Formula, Space group, Functional, Result
Fe1 Ge1 H2 Pu1, "Cmcm, no. 63", r2SCAN, "sizes of spin moments (with spin-orbit coupling, Pu) 3.99 μB; sizes of spin moments (with spin-orbit coupling, Fe) 2.42 μB"
Cr1 Ir3 La2 P4, "P-4m2, no. 115", r2SCAN, "sizes of spin moments (with spin-orbit coupling, Cr) 2.89 μB"
Fe2 Pd6 Sb1, "Fmmm, no. 69", r2SCAN, "sizes of spin moments (with spin-orbit coupling, Fe) 3.46 μB"
Cd1 Fe1 O4 Sn1, "Imma, no. 74", r2SCAN+U, "sizes of spin moments (with spin-orbit coupling, Fe) 3.48 μB"